DFT results

| Crystal | Symmetry | Method | Average interband ε₂ between 800 and 2500 nm |
|---|---|---|---|
| TaB2 | I41/amd | r²SCAN | 43 |
| Sc2NiCu | P4/mmm | r²SCAN | 13 |
| La4PTe3 | R-3m | r2SCAN+rVV10 | 10 |
| Hf2Ni3CuIn2 | P3m1 | r²SCAN | 28 |
| Hf2O | Pnnm | r²SCAN | 23 |
| Pd5Pt2Au5 | C2/m | r²SCAN | 41 |
| La4RhSe3 | Cmmm | r2SCAN+rVV10 | 13 |
| D0a TiCu3 | - | r²SCAN | 32 |
| ZrRu5Al4 | P4/mmm | r²SCAN | 18 |
| ZrTiSbAs | P-6m2 | r²SCAN | 33 |
| MgAu2ZnAl | P3m1 | r²SCAN | 13 |
| Zr6C2N | P-31m | r²SCAN | 21 |